r²SCAN gives NbPtGe in P63mc a formation energy of -0.49 eV atom⁻¹.
r2SCAN+rVV10 predicts that Ba2In3Bi2 in C2/m has a σ_abs/V for a small spherical nanoparticle in water at λ = 400–700 nm of 14 μm²/μm³ and a σ_abs/V for a small spherical nanoparticle in water at λ = 700–1350 nm of 4.7 μm²/μm³.
HSE06 predicts that a pair made of substitutional phosphorus and substitutional silicon in cubic diamond (carbon) (remark: the host may rearrange around P_C–Si_C(-3); shallow levels aren't counted) has a lowest stable charge state q_min of -3 e.
r²SCAN gives Mo2Fe3Ge in R-3m an electronic density of states at the Fermi level N(EF) of 0.51 per eV per atom.
r²SCAN gives YHf2P3 in P-3m1 an average Bader volume per Y atom of 14.5 Å^3, an average Bader volume per Hf atom of 13.4 Å^3 and an average Bader volume per P atom of 24.7 Å^3.
LDA gives a slab cut parallel to the (001) plane of ZrTaSi (about 7 Å thick (on the ordered crystal's own axes), with Hf for the outermost Zr) a WF of 3.70 eV.
r2SCAN with spin–orbit coupling predicts that electrons in Sr5Bi2Te2S6 in P-3m1 (remark: The undoped crystal's own electrons and holes change the coefficient by 10 μV/K or more up to 10¹⁸ per cm³ at 600 K and up to 10¹⁸ at 900 K, and the second set's often at heavier doping and lower temperature too. Those values hang on the gap, and on giving electrons and holes the same relaxation time. r2SCAN usually makes a gap too narrow. HSE06 gives these bands a gap of 0.61 eV) has a S at carrier concentration 1e+18 cm⁻³ and T = 600 K of -355 μV K⁻¹, a S at carrier concentration 1e+19 cm⁻³ and T = 600 K of -174 μV K⁻¹ and a S at carrier concentration 1e+20 cm⁻³ and T = 600 K of -67 μV K⁻¹.
r²SCAN predicts that TiCo2Al3 in P4/mmm has an ωp of 3.31 eV, a Fermi velocity vF (rms) of 3.49 ×10⁵ m/s, a ρλ of 16.7 ×10⁻¹⁶ Ω m², an ωp,min of 2.81 eV, a highest plasma frequency ωp in any direction of 3.54 eV and a ρλ along the most favorable axis of 14.5 ×10⁻¹⁶ Ω m².
r2SCAN+SOC gives the (1 1 0) face of MgRhPdZn in F-43m (8.6 Å film) (remark: doubtful) a DOS near EF (about ±0.2 eV) of 0.309 states/eV per atom.
r2SCAN+rVV10 gives C4H20N18O2 in P-1 an E above hull of 198 meV/atom, a cohesive energy of 4.01 eV atom⁻¹ and a mass density of 1.62 g/cm^3.
r2SCAN+rVV10 predicts that ScGeSe3 in Cmc2_1 (-0.5% biaxial strain in the (010) plane) has a lowest q = 0 optical phonon frequency ν_opt (minus sign if imaginary) of 19.73 cm⁻¹.
r2SCAN+rVV10 gives an amorphous solid of 25.0% Ge, 25.0% Sb, 50.0% Te by atoms (remark: a learned potential made the glass) a vibrational specific heat (harmonic, T = 500 K) of 0.220 kJ/(kg K) and a vibrational specific heat (harmonic, T = 600 K) of 0.220 kJ/(kg K).